formula	symmetry	theory	result
ScHO	F-43m, #216	r2SCAN shifted to the HSE06 gap	direct absorption onset at α = 10 μm⁻¹ 4.99 eV; direct absorption coefficient at 589 nm 0.00 per μm; ideal solar cell efficiency η (thickness L = 0.5 μm, direct absorption) 0.0 %
Ac2SeO6	Fm-3m, #225	r2SCAN shifted to the HSE06 gap	direct absorption onset at α = 10 μm⁻¹ 6.46 eV; direct absorption coefficient at 589 nm 0.00 per μm; ideal solar cell efficiency η (thickness L = 0.5 μm, direct absorption) 0.0 %
AgClF	C2/c, #15	r2SCAN shifted to the HSE06 gap	direct absorption onset at α = 10 μm⁻¹ 1.79 eV; ideal solar cell efficiency η (thickness L = 0.5 μm, direct absorption) 28.8 %
Cs2PbCuF6	Fm-3m	r2SCAN shifted to the HSE06 gap	direct absorption onset at α = 10 μm⁻¹ 3.85 eV; direct absorption coefficient at 589 nm 0.00 per μm; ideal solar cell efficiency η (thickness L = 0.5 μm, direct absorption) 1.7 %